Simulation summary

rhombohedral Al1 C2 Li1 O6 (R-3)
functional: r2SCAN, on the structure from HSE06, of the electrons alone, at long wavelengths
refractive index in r2SCAN: 1.644
birefringence in r2SCAN: 0.198